Computed values

- Ca3Ir2Si4 (C2/m), neutral Ir-on-Si antisite (next to 3 Ir), 27-atom cell, from the pure elements: PBEsol E_form 2.18 eV
- 9R-barium ruthenium trioxide, neutral O monovacancy (VO), site 18h at 0.16 0.84 0.56, O-rich: r2SCAN E_form 3.30 eV
- ZrTa2Pt2Se10 (P3m1), neutral Ta monovacancy (VTa) (site 2 of 2), 45-atom cell, from the pure elements: r2SCAN+D3(BJ) E_form 3.16 eV
- CaV4O9 (P4/n), neutral Ca monovacancy (v_Ca), Ca-rich: r2SCAN+U E_form 7.78 eV
- Hf2Ni12P7 (P-6), neutral P monovacancy (VP), site 1e at 2/3 1/3 0, P-rich: r2SCAN E_form 1.68 eV
- Cd3Zn2SSe4 (Cm), neutral Zn-on-Cd antisite (ZnCd) (next to 4 Se), 30-atom cell, from the pure elements: PET-OMat-S (machine-learned potential) E_form -0.24 eV
- Ba3Hg10In (C2/m), neutral In-on-Hg antisite (InHg) (11-fold site), 28-atom cell, from the pure elements: PBEsol E_form 0.01 eV
- Mg3AuAg2 (P-3m1), neutral Ag-on-Au antisite, 36-atom cell, from the pure elements: HSE06 (remark: doubtful: it includes the strain energy of another functional's geometry) E_form 0.83 eV
- ScFe4P2 (P4_2/mnm), neutral P monovacancy (VP), P-rich: r2SCAN E_form 3.27 eV
- SnGeSi2O8 (P-4), neutral Sn-on-Si antisite (SnSi), 24-atom cell, from the pure elements: HSE06 E_form 5.07 eV
- In6IrO12 (R-3), neutral Ir monovacancy (VIr), Ir-rich: r2SCAN E_form 7.72 eV
- ZrRu3C (Pm-3m), neutral C monovacancy (VC), C-rich: r2SCAN E_form -0.23 eV